Simulation summary

Calculations on ζ-Fe2N-type V2C with optB88-vdW yield a unit cell volume (12 atoms) of 130.8 Å³.

Calculations on Y4PdZn (space group P4/mmm, No. 123) with HSE06 yield a unit cell volume (Z = 1) of 159.1 Å³.

With r²SCAN, we obtain for SrAl4 (space group I4/mmm) a unit cell volume (Z = 2) of 222.4 Å³.

With GGA-PBEsol, we obtain for MnFe8Pt3 (space group Pmmm) (remark: not the ground state) a volume of the unit cell of 148.7 Å³, a number of atoms in the cell of 12 and a volume per atom of 12.39 Å³.

With r2SCAN+rVV10, we obtain for Ag16Hg7NiSn8Se8S24 (space group Cm, No. 8) a cell volume V (128 atoms) of 3156 Å³.

With PET-OMat-S (machine-learned potential), we obtain for ZrTiN (space group C2/m, No. 12) a unit cell volume (12 atoms) of 173.7 Å³.

Calculations on GaAlAsSb (space group P3m1, No. 156) with PBE+D3 yield a conventional cell volume (4 atoms) of 106.3 Å³.

Calculations on BaNbS3 (space group P63/mmc, No. 194) with r²SCAN yield a conventional cell volume (10 atoms) of 237.2 Å³ and a volume per atom of 23.72 Å³.

Calculations on CrP (space group P63/mmc) with GGA-PBEsol yield a cell volume V (4 atoms) of 60.43 Å³.

With PET-OMAD-S (machine-learned potential), we obtain for BaFe2P2 (space group I4/mmm, No. 139) a unit cell volume of 172.6 Å³ and a number of atoms in the cell of 10.

With r²SCAN, we obtain for Ni4CuIn (space group F-43m, No. 216) a unit cell volume (Z = 4) of 297.8 Å³.

Calculations on Zr3Si (space group P42/n) with GGA-PBEsol yield a conventional cell volume (32 atoms) of 639.4 Å³ and a volume per atom of 19.98 Å³.

With r2SCAN+D3(BJ), we obtain for ZrSnS3Se (space group P3m1, No. 156) a unit-cell volume of 141.8 Å³, a number of atoms in the cell of 6 and a volume per atom of 23.63 Å³.

With r²SCAN, we obtain for BaCu5Si2 (space group Immm) a unit cell volume (16 atoms) of 276.8 Å³.

Calculations on Sc3Ni20P6 (space group Fm-3m, No. 225) with r²SCAN yield a unit cell volume (Z = 4) of 1350 Å³.

With MACE-MPA-0 (machine-learned potential), we obtain for HfZrPb (space group P4/nmm) a cell volume (6 atoms) of 143.3 Å³ and a volume per atom of 23.88 Å³.

Calculations on In2GaPSb2 (space group P3m1, No. 156) with r2SCAN+D3(BJ)-ATM yield a cell volume V of 176.9 Å³ and a number of atoms in the cell of 6.

With MACE-MPA-0 (machine-learned potential), we obtain for ordered MnS0.8Se0.2 (space group R3m, No. 160) a unit cell volume (hexagonal axes) of 707.4 Å³ and a number of atoms in the cell of 30.

Calculations on D022 TaPd3 (space group I4/mmm) with BLYP yield a unit cell volume (8 atoms) of 130.6 Å³.

With r²SCAN, we obtain for TeO2 (space group Pnma, No. 62) a volume of the conventional unit cell of 179.2 Å³ and a number of atoms in the cell of 12.

With r2SCAN-L, we obtain for Pd (space group Im-3m, No. 229) a unit-cell volume (2 atoms) of 30.78 Å³ and a volume per atom of 15.39 Å³.

Calculations on CdMo6S8 (space group R-3, No. 148) with r²SCAN yield a conventional cell volume (hexagonal axes, Z = 3) of 832.5 Å³.

Calculations on trigonal Mg3Bi2 with r2SCAN+rVV10, at 300 K with vibrations yield a unit cell volume (5 atoms) of 140.5 Å³.

Calculations on Hf4AuC2S (space group P-6m2) with HSE06 yield a unit cell volume of 125.3 Å³ and a number of formula units Z of 1.